Simulation summary

| crystal | symmetry | method | remark | result |
|---|---|---|---|---|
| orthorhombic KY$_6$Si$_7$ | Cmcm, no. 63 | DFT-r2SCAN | - | magnetic moment 0.00 μB per formula unit |
| monoclinic CeThTi$_6$O$_{16}$ | Cm, no. 8 | DFT-r2SCAN | - | magnetic moment 0.00 μB per formula unit |
| orthorhombic HgCo$_3$OF$_6$ | Cmc2$_1$, no. 36 | DFT-r2SCAN | - | total spin moment 0.00 μB/formula unit |
| Eu2HgSeTe2 | I4/mmm | AM05+U+SOC | another spin order may be lower | magnetic moment 13.68 μB/formula unit |
| monoclinic ZnInAsTe | Cc, no. 9 | r2SCAN+rVV10 | - | total spin moment 0.00 μB/formula unit |
| Ca2ThO3 | P63/mmc | DFT-r2SCAN | - | net magnetic moment 0.00 μB per formula unit |
| rhombohedral Th$_3$N$_4$ | R$\bar{3}$m, no. 166 | r2SCAN+rVV10 | - | total spin moment 0.00 μB per formula unit |
| orthorhombic InAl$_2$As$_3$ | Imm2, no. 44 | DFT-r2SCAN | - | magnetic moment 0.00 μB/formula unit |
| orthorhombic Tb$_3$OsB$_7$ | Cmcm, no. 63 | DFT-r2SCAN | 4f moments left out | total spin moment per formula unit 0.00 μB |
| orthorhombic NaLiPdH$_4$ | Pmmm, no. 47 | DFT-HSE06 | - | net moment per formula unit 0.00 μB |
| tetragonal MnRh$_2$Sn | I4/mmm, no. 139 | DFT-HSE06 | - | magnetic moment 0.00 μB per formula unit |
| monoclinic Al$_3$SbSe$_4$ | C2/m, no. 12 | r2SCAN+rVV10 | - | magnetic moment per formula unit 0.00 μB |
| beta-Ca$_2$SiO$_4$ | - | DFT-r2SCAN | - | magnetic moment 0.00 μB per formula unit |
| orthorhombic K$_2$SiP$_2$ | Ibam, no. 72 | DFT-r2SCAN | - | net magnetic moment 0.00 μB/formula unit |
| TbTi4N6 | Cmcm | DFT-r2SCAN | 4f moments left out | magnetic moment 0.00 μB per formula unit |
| tetragonal TlLa$_4$Te$_3$ | I4/mmm, no. 139 | r2SCAN+rVV10 | - | total magnetic moment per formula unit 0.00 μB |
| rhombohedral VCl$_3$ | R$\bar{3}$, no. 148 | r2SCAN+rVV10 | in its own antiferromagnetic order | net moment 0.00 μB/formula unit |
| orthorhombic K$_2$LiFeP$_2$ | Ibam, no. 72 | DFT-PBE | - | total spin moment 0.00 μB per formula unit |
| CoPdNi2In | P3m1 | DFT-PBEsol | another spin order may be lower | total magnetic moment 2.72 μB/formula unit |
| cubic TiTcCoSn | F$\bar{4}$3m, no. 216 | DFT-r2SCAN | - | magnetic moment 0.00 μB/formula unit |
| Y3CoIn | P-1 | DFT-r2SCAN | - | total spin moment 0.00 μB per formula unit |
| B2 NiMn | - | revPBE | - | magnetic moment 4.34 μB/formula unit |
| CsC | Pnma | r2SCAN+rVV10 | - | M$_{tot}$ 0.00 μB per formula unit |
| monoclinic Th$_2$C$_2$S | C2/c, no. 15 | DFT-r2SCAN | - | total magnetic moment 0.00 μB per formula unit |
| Cs4HfSe4 | P-43n | r2SCAN+rVV10 | - | total spin moment per formula unit 0.00 μB |
| orthorhombic Cs$_2$Cd$_3$Se$_4$ | Ibam, no. 72 | r2SCAN+rVV10 | - | magnetic moment per formula unit 0.00 μB |
| CoFe | Pm-3m | DFT-PBEsol | doubtful: the cells may differ in a second way, such as a distortion that only some of them made, so their differences needn't come from the stated change | net magnetic moment per f.u. 4.39 μB |
| RbMnCl3 | Pm-3m | r2SCAN+U+rVV10 | - | magnetic moment 0.00 μB/formula unit |
| TiMn2Ir5B2 | P4/mbm | DFT-PBE | - | net magnetic moment 0.00 μB per formula unit |
| natisite-type Li$_2$TiGeO$_5$ | - | DFT-HSE06 | - | magnetic moment 0.00 μB/formula unit |
| orthorhombic ZrCoIn | Pmma, no. 51 | r2SCAN+rVV10 | - | magnetic moment per formula unit 0.00 μB |
| cubic CdZnIn$_4$Se$_4$S$_4$ | F$\bar{4}$3m, no. 216 | DFT-r2SCAN | - | net magnetic moment per f.u. 0.00 μB |